Simulation summary

Q: What does r²SCAN with the coupling to phonons give for trigonal C3 Pb1 Sc6 Tl2 Y3 (No. 164)?
A: The Sommerfeld constant γ from r2SCAN is 12.98 mJ/(mol K²).

Task: estimate the r²SCAN with the coupling to phonons result for C15 YRh₂.
Answer: Sommerfeld constant γ from r2SCAN 4.25 mJ/(mol K²)

Q: What does r²SCAN with the coupling to phonons give for rhombohedral Ca1 N5 Ti4 (No. 166)?
A: The Sommerfeld constant γ from r2SCAN is 13.66 mJ/(mol K²).

Q: What does r²SCAN with the coupling to phonons give for HfAs (P63/mmc)?
A: The Sommerfeld constant γ from r2SCAN is 3.01 mJ/(mol K²).

Q: What does r²SCAN with the coupling to phonons give for cubic H3 Na1 Pd1 (No. 221)?
A: The Sommerfeld constant γ from r2SCAN is 1.81 mJ/(mol K²).

Q: What does r²SCAN with the coupling to phonons give for cubic H6 Lu1 Na1 Rh1 (No. 216)?
A: The Sommerfeld constant γ from r2SCAN is 4.44 mJ/(mol K²).

Q: What does r²SCAN with the coupling to phonons give for HfZrCu (I4mm)?
A: The Sommerfeld constant γ from r2SCAN is 4.84 mJ/(mol K²).

Q: What does r²SCAN with the coupling to phonons give for AcRu2In2B (P4/mmm)?
A: The Sommerfeld constant γ from r2SCAN is 4.33 mJ/(mol K²).

Q: What does r²SCAN with the coupling to phonons give for orthorhombic Al1 Li4 Mg1 (No. 71)?
A: The Sommerfeld constant γ from r2SCAN is 6.85 mJ/(mol K²).

Task: estimate the r²SCAN with the coupling to phonons result for cubic Be2 Li1 Pt1 (No. 225).
Answer: Sommerfeld constant γ from r2SCAN 4.53 mJ/(mol K²)

Task: estimate the r²SCAN with the coupling to phonons result for tetragonal H2 Na2 Pt1 (No. 139).
Answer: Sommerfeld constant γ from r2SCAN 0.63 mJ/(mol K²)

Q: What does r²SCAN with the coupling to phonons give for orthorhombic Ba4 Pt3 Si1 (No. 38)?
A: The Sommerfeld constant γ from r2SCAN is 20.41 mJ/(mol K²).

Task: estimate the r²SCAN with the coupling to phonons result for hexagonal In1 La1 Rh1 (No. 189).
Answer: Sommerfeld constant γ from r2SCAN 9.81 mJ/(mol K²)

Task: estimate the r²SCAN with the coupling to phonons result for YScB4 (P6/mmm).
Answer: Sommerfeld constant γ from r2SCAN 5.50 mJ/(mol K²)

Task: estimate the r²SCAN with the coupling to phonons result for rhombohedral Pb6 S7 Tl1 (No. 148).
Answer: Sommerfeld constant γ from r2SCAN 19.30 mJ/(mol K²)

Task: estimate the r²SCAN with the coupling to phonons result for hexagonal Al1 B4 Li1 (No. 191).
Answer: Sommerfeld constant γ from r2SCAN 4.67 mJ/(mol K²)

Task: estimate the r²SCAN with the coupling to phonons result for CaSiH (R-3m).
Answer: Sommerfeld constant γ from r2SCAN 1.45 mJ/(mol K²)

Q: What does r²SCAN with the coupling to phonons give for trigonal Be1 Cl1 Y1 (No. 164)?
A: The Sommerfeld constant γ from r2SCAN is 6.13 mJ/(mol K²).

Q: What does r²SCAN with the coupling to phonons give for 1H-CaAlSi (P-6m2)?
A: The Sommerfeld constant γ from r2SCAN is 4.20 mJ/(mol K²).

Q: What does r²SCAN with the coupling to phonons give for LaPdIn (P-62m)?
A: The Sommerfeld constant γ from r2SCAN is 18.13 mJ/(mol K²).

Q: What does r²SCAN with the coupling to phonons give for cubic Ga1 Ge1 Pd1 (No. 216)?
A: The Sommerfeld constant γ from r2SCAN is 3.63 mJ/(mol K²).

Q: What does r²SCAN with the coupling to phonons give for tetragonal Cd2 Ge2 Sr1 (No. 139)?
A: The Sommerfeld constant γ from r2SCAN is 11.61 mJ/(mol K²).

Q: What does r²SCAN with the coupling to phonons give for rhombohedral Se2 Tl3 (No. 166)?
A: The Sommerfeld constant γ from r2SCAN is 7.90 mJ/(mol K²).

Q: What does r²SCAN with the coupling to phonons give for Li5CuSi2 (P-4m2)?
A: The Sommerfeld constant γ from r2SCAN is 6.99 mJ/(mol K²).